Simulation summary

- β-MgPd3 (Pm-3m): DFT-r2SCAN reflectance (450 nm) 60 %, reflectance (550 nm) 59 %, reflectance (633 nm) 57 %, reflectance (650 nm) 58 %
- double perovskite Ca2ScTaO6, holes: r2SCAN + spin-orbit coupling Seebeck coefficient at 300 K (doping 1e+18 per cm³) 703 μV/K, Seebeck coefficient at 300 K (doping 1e+19 per cm³) 506 μV/K, Seebeck coefficient at 300 K (doping 1e+20 per cm³) 318 μV/K, Seebeck coefficient at 300 K (doping 1e+21 per cm³) 168 μV/K
- Mn3Ge (Pm-3m): DFT-r2SCAN (remark: doubtful) shear modulus (Hill average) 79.31 GPa, Young's modulus (Hill average) 197.3 GPa, elastic constant C11 197.9 GPa, elastic constant C12 93.82 GPa, elastic constant C44 105.2 GPa, Poisson's ratio (Hill average) 0.244
- ZrTi2Ni2Pd2As4 (Pm): DFT-r2SCAN electrons per atom (filled shells, Pd 4d) 9.2, band centre from the Fermi level (filled shells, Pd 4d) -3.76 eV, electrons per atom (filled shells, As 4s) 1.6, band centre from the Fermi level (filled shells, As 4s) -12.11 eV, electrons per atom (filled shells, As 4p) 3.8, band centre from the Fermi level (filled shells, As 4p) -4.26 eV
- stannite Cu2CdSiTe4 (I-42m), N on Te's site: DFT-HSE06 transition level above valence band (0/-1) 0.04 eV, transition level below conduction band (0/-1) 1.25 eV
- LaPd12 (I4/mmm, No. 139): DFT-r2SCAN bulk modulus 157 GPa
- (101) Zr4CoPt surface (P4/mcc, No. 124), 8.3-Å-thick slab: HSE03 density of states within about 0.2 eV of the Fermi level 0.858 states/eV per atom
- Cu2TeS (Cmc21, No. 36): MACE-MPA-0 (machine-learned potential) volume 21.9 Å³ per atom